With MS1, we obtain for orthorhombic PdYMg (Pnma, #62) a unit cell volume (12 atoms) of 260.9 Å³.
Calculations on hexagonal SnAgNa₂ (P6₃/mmc, #194) with GGA-PBE yield a cell volume of 213.1 Å³, a number of atoms in the cell of 8 and a volume per atom of 26.64 Å³.